Y₂AgAu₃Ga₄ (P4̄m2)
functional: r²SCAN
interband ε_2 at 0.5 eV: 51
interband ε_2 at 0.75 eV: 37
interband ε_2 at 1 eV: 21
interband ε_2 at 1.25 eV: 16
interband ε_2 at 1.5 eV: 18
interband ε_2 at 2 eV: 13

4H-silicon carbide (P6₃mc), vacancy–S defect pair (VC–SC)
functional: r²SCAN
lowest energy found at a separation of 4.35 Å relative to the nearest-neighbor pair (charge state +2): 0.90 eV
lowest energy found at a separation of 4.36 Å relative to the nearest-neighbor pair (charge state +2): 0.94 eV

AgHf₄S₈ (F4̄3m)
functional: r²SCAN
Re ε_r at 633 nm wavelength: 8.3
imaginary permittivity ε″ at 633 nm: 0.65

CaMnCuAs₂ (I4̄m2)
functional: r2SCAN+SOC
orbital moment per As atom (M ∥ c): 0.002 Bohr magnetons